DFT results

## Cr-Au-Cu compound Cr2Au3Cu [P4/mmm]
PBEsol+DMFT results
remark: not the ground state
maximum long-time d-shell magnetic moment in the paramagnetic phase: 4.318 Bohr magnetons
instantaneous d-shell moment (maximum over sites): 4.405 Bohr magnetons

## ScTaCoSi2 [C2/m], +2% biaxial strain in the (010) plane, other dimensions held
r²SCAN results
density of states N(E) averaged over approximately EF ± 0.2 eV: 0.629 states/eV per atom
strain energy Es: 14.36 meV per atom
average in-plane normal stress (+ tensile, − compressive): 7.534 GPa

## B19 MoRh [Pmma], (100) surface, 11.0 Å film
HSE03 results
remark: doubtful: it includes the strain energy of another functional's geometry
E_surf: 2.55 J m⁻²

## Sr-Ag-Zn compound Sr3Ag2Zn4 [C2/m]
r²SCAN results
worst-axis ρ0λ: 21.0 ×10⁻¹⁶ Ω m²

## Cu2B2Se3S [C2], electron carriers
HSE06+SOC results
maximum power factor divided by relaxation time at 300 K with a Seebeck coefficient magnitude of at least 100 μV/K: 2.8 ×10¹⁰ W/(m K² s)
maximum power factor divided by relaxation time at 600 K with a Seebeck coefficient magnitude of at least 100 μV/K: 22 ×10¹⁰ W/(m K² s)

## SnC2Si13 [P-42m]
PBEsol results
E_form: 0.23 eV/atom

## CdSiP2 chalcopyrite, electron carriers
HSE06+SOC results
Seebeck coefficient at 900 K and a carrier concentration of 1e+18 cm⁻³: -545 μV/K
Seebeck coefficient at 900 K and a carrier concentration of 1e+19 cm⁻³: -352 μV/K
Seebeck coefficient at 900 K and a carrier concentration of 1e+20 cm⁻³: -192 μV/K
Seebeck coefficient at 900 K and a carrier concentration of 1e+21 cm⁻³: -93 μV/K

## K3P(0001) with a Cr(100) overlayer
r2SCAN+rVV10 results
minimum atom–atom distance between film and substrate: 3.43 Å
interface dipole potential: 1.76 eV

## Fr2RbSbBr6 [Fm-3m]
r2SCAN+rVV10 results
conduction-band density-of-states effective mass: 1.4 m_0
effective density of states at the conduction band edge at 300 K: 4.1e+19 cm^-3
E_CB2 − E_CB1: 0.43 eV
effective mass of holes: 1.5 m_0
m*_DOS,h: 3.4 m_0
effective density of states in the valence band at 300 K: 1.6e+20 cm^-3

## GeNb3Te6 [Pnma]
r2SCAN+rVV10 results
K: 32.0 GPa

## lithium silver manganese chloride (LiAgMnCl6) [P-31c]
r2SCAN+U results
atomic volume: 21.4 Å³/atom

## magnesium mercury sulfide (MgHgS2) [R3m], at 1 GPa
r²SCAN results
atomic volume: 23.9 Å³/atom

## MnPd2Ga [P4/mmm]
PBEsol+DMFT results
maximum long-time d-shell magnetic moment in the paramagnetic phase: 3.867 Bohr magnetons
instantaneous d-shell moment (maximum over sites): 3.959 Bohr magnetons

## barium strontium rhodium silicide (BaSrRh2Si2) [P4mm]
r2SCAN+rVV10 results
modulus of rigidity: 27.3 GPa
elastic modulus: 66.2 GPa
Poisson's ratio ν: 0.21
mass density: 5.18 g cm⁻³
K: 28.3 GPa
universal elastic anisotropy (AU): 3.6

## Na6Si2Se7 [C2/c]
r²SCAN results
Eg (r2SCAN, no SOC): 2.91 eV

## NaCaB5O6(OH)6·5H2O [P-1]
LDA results
elastic stiffness c33: 89.1 GPa
elastic stiffness c44: 25.8 GPa
elastic stiffness c66: 25.3 GPa